DFT results

Ce<sub>3</sub>CuGeS<sub>7</sub> (P6<sub>3</sub>, No. 173) (at 300 kelvin) was studied in r2SCAN, where its lattice thermal conductivity within one 100 nm grain (a) equals 1.3 W/(m K), its lattice thermal conductivity within one 100 nm grain (b) equals 1.3 W/(m K) and its lattice thermal conductivity within one 100 nm grain (c) equals 1.8 W/(m K).
Within r2SCAN+U, CuMgCoF6 (C2/c) (at 300 K) is found to have a lattice thermal conductivity within one 100 nm grain (a) of 3.5 W/(m K), a lattice thermal conductivity within one 100 nm grain (b) of 2.9 W/(m K) and a lattice thermal conductivity within one 100 nm grain (c) of 2.3 W/(m K).
Within r2SCAN+rVV10, BaSrS<sub>2</sub> (P4/nmm, No. 129) (at 300 kelvin) is found to have a lattice thermal conductivity within one 100 nm grain (a) of 3.5 W/(m K), a lattice thermal conductivity within one 100 nm grain (b) of 3.5 W/(m K) and a lattice thermal conductivity within one 100 nm grain (c) of 2.2 W/(m K).
Within r2SCAN+U, MgV(CO3)2 (R-3) (at 300 K) is found to have a lattice thermal conductivity within one 100 nm grain (a) of 14 W/(m K), a lattice thermal conductivity within one 100 nm grain (b) of 14 W/(m K) and a lattice thermal conductivity within one 100 nm grain (c) of 11 W/(m K).
BaBiO<sub>2</sub>I (Cmcm, No. 63) (at 600 kelvin) was studied in r2SCAN, where its lattice thermal conductivity within one 100 nm grain (a) equals 1.2 W/(m K), its lattice thermal conductivity within one 100 nm grain (b) equals 0.38 W/(m K) and its lattice thermal conductivity within one 100 nm grain (c) equals 2.0 W/(m K).
Zr<sub>3</sub>O<sub>3</sub>N<sub>2</sub> (Cmc2<sub>1</sub>, No. 36) (at 300 kelvin) was studied in r2SCAN, where its lattice thermal conductivity within one 100 nm grain (a) equals 7.1 W/(m K), its lattice thermal conductivity within one 100 nm grain (b) equals 4.6 W/(m K) and its lattice thermal conductivity within one 100 nm grain (c) equals 6.1 W/(m K).
Ca<sub>3</sub>Ce<sub>2</sub>ZrN<sub>6</sub> (C2/m, No. 12) (at 600 kelvin) was studied in r2SCAN, where its lattice thermal conductivity within one 100 nm grain (a) equals 2.8 W/(m K), its lattice thermal conductivity within one 100 nm grain (b) equals 2.7 W/(m K) and its lattice thermal conductivity within one 100 nm grain (c) equals 2.0 W/(m K).
Within r2SCAN, La<sub>2</sub>MnN<sub>3</sub> (Immm, No. 71) (at 600 kelvin) is found to have a lattice thermal conductivity within one 100 nm grain (a) of 3.8 W/(m K), a lattice thermal conductivity within one 100 nm grain (b) of 4.8 W/(m K) and a lattice thermal conductivity within one 100 nm grain (c) of 3.2 W/(m K).